First-principles data

Formula  Symmetry  Method  Width of the hyperbolic region [eV]  avg. Im ε<sub>inter</sub> for λ from 800 to 2500 nm
CaLa<sub>3</sub>Si<sub>8</sub>  P-4m2  r2SCAN  0.00  31
Sc3Ni4Al2  C2/m  r2SCAN  0.00  33
Sr<sub>2</sub>PdPt<sub>3</sub>Ga<sub>4</sub>  P-4m2  r2SCAN  0.00  45
Y2In3Ge  Pmm2  r2SCAN  0.00  37
CuSc5Se4  I4/m  r2SCAN  0.00  27
Sc<sub>4</sub>Pd<sub>2</sub>AuIn  R-3m  r2SCAN  0.00  29
Y<sub>4</sub>AuS<sub>2</sub>  Cmcm  r2SCAN  0.00  26
Y<sub>2</sub>MgCu<sub>2</sub>  Cmmm  r2SCAN  0.00  40
Ti<sub>10</sub>Ga<sub>3</sub>Sb<sub>3</sub>  P-62m  r2SCAN  0.00  34
SrZn<sub>2</sub>Ge<sub>2</sub>  I4/mmm  r2SCAN  0.00  20
La<sub>2</sub>Mg<sub>2</sub>Ru  I4/mmm  r2SCAN  0.00  39
Ni<sub>6</sub>Zn<sub>2</sub>Ge  P-62m  r2SCAN  0.00  46
YAuZn  P6<sub>3</sub>/mmc  r2SCAN  0.00  33
Zn<sub>11</sub>Sn  I4<sub>1</sub>/amd  r2SCAN  0.00  116
LaYNb  P4/nmm  r2SCAN  0.00  46
Ca<sub>6</sub>Ag<sub>5</sub>Ga  Cmmm  r2SCAN  0.00  26
La<sub>2</sub>Ag<sub>3</sub>AuZn<sub>4</sub>  P-4m2  r2SCAN  0.00  47
Zr<sub>7</sub>In<sub>3</sub>  C2/m  r2SCAN  0.00  45
Mg<sub>5</sub>GaSn<sub>6</sub>  Cmmm  r2SCAN  0.00  51
FeRuRh2  I4/mmm  r2SCAN  0.00  93
Nb<sub>7</sub>Pt  R-3m  r2SCAN  0.00  68
TiNi<sub>4</sub>P<sub>2</sub>  P4<sub>2</sub>/mnm  r2SCAN  0.00  43
Ti9GaAl2  P4/mmm  r2SCAN  0.00  50
Rh<sub>4</sub>CuGe<sub>2</sub>  R-3m  r2SCAN  0.00  27